First-principles data

We ran r2SCAN+D3(BJ) on orthorhombic OsOBr2 (space group Immm, no. 71) and found that its V/N is 20.9 Å^3/atom. We ran r2SCAN+rVV10 with HSE06 band edges on a vacancy on the Al sublattice in cubic AlSb (at the chemical potential limit most favorable to the defect) and found that its formation energy at the VBM for charge state -1 is 3.14 eV, its formation energy at the VBM for charge state -2 is 3.92 eV and its formation energy at the VBM for charge state -3 is 4.82 eV. We ran r2SCAN+rVV10 on monoclinic Na3Y2PuTe6 (space group C2/m, no. 12) and found that its effective mass of electrons is 13.00 m_e. We ran r2SCAN on BaCu2V2O8 (space group P-1) and found that its E_f is -2.20 eV/atom. We ran r2SCAN+rVV10 on the (001) orthorhombic TlAgTe surface (space group Pnma, no. 62) (Tl termination above Te) and found that its isotropic surface stress f (tensile positive) is 0.8 N/m. We ran a dielectric-dependent hybrid+SOC on the interface of BaGe0.25Ti0.75O3 with CaSnO3, coherently strained to (001)-oriented BiAl0.25Sc0.75O3 (remark: this method failed a lab check: barrier for electrons) and found that its conduction band offset Ec(second layer) − Ec(first layer) is 0.689 eV. We ran PBEsol on monoclinic In5AlP4Sb2 (space group Cm, no. 8) (uniaxial strain ε = +0.5% along [010]) and found that its V/N is 27.5 Å^3/atom. When trigonal SrAg2TeSe (space group P3m1, no. 156) is calculated with r2SCAN+rVV10 and r2SCAN, the peak electromechanical coupling k² of the shear thickness mode is 1.0 %, the largest effective transverse piezoelectric coefficient of a clamped film is 0.24 C/m² and the highest figure of merit for piezoelectric energy harvesting is 0.45 GPa.